DFT results

When melt-quenched amorphous Zr0.76Al0.24O1.88 is calculated with r2SCAN+rVV10 (remark: a learned potential made the glass), the clamped-ion relative permittivity is 4.35 and the static dielectric constant ε0 is 20.5.
When melt-quenched amorphous silicon strontium oxynitride (Sr/(Si+Sr) = 0.19, N/(N+O) = 0.56) is calculated with r2SCAN+rVV10 (remark: a learned potential made the glass), the clamped-ion relative permittivity is 3.29 and the static dielectric constant ε0 is 8.73.
When melt-quenched amorphous Ta0.63Si0.24La0.13O2.25 is calculated with r2SCAN+rVV10 (remark: a learned potential made the glass), the clamped-ion relative permittivity is 3.81 and the static dielectric constant ε0 is 15.8.
We ran r2SCAN+rVV10 on amorphous Zn40In28Hf18Ge14 oxide (remark: a learned potential made the glass) and found that its clamped-ion relative permittivity is 4.07 and its static dielectric constant ε0 is 15.2.
We ran r2SCAN+rVV10 on melt-quenched amorphous Si0.83Ba0.17O1.83 (remark: a learned potential made the glass) and found that its clamped-ion relative permittivity is 2.38 and its static dielectric constant ε0 is 6.08.
When melt-quenched amorphous In0.05Ge0.23Te0.72 is calculated with r2SCAN+rVV10 (remark: a learned potential made the glass), the clamped-ion relative permittivity is 15.5 and the static dielectric constant ε0 is 29.7.
We ran r2SCAN+rVV10 on melt-quenched amorphous Zr0.5Ti0.33W0.17O2.17 (remark: a learned potential made the glass) and found that its clamped-ion relative permittivity is 4.85 and its static dielectric constant ε0 is 23.9.
When melt-quenched amorphous hafnium lutetium oxynitride (Lu/(Hf+Lu) = 0.3, N/(N+O) = 0.5) is calculated with r2SCAN+rVV10 (remark: a learned potential made the glass), the clamped-ion relative permittivity is 5.84 and the static dielectric constant ε0 is 24.1.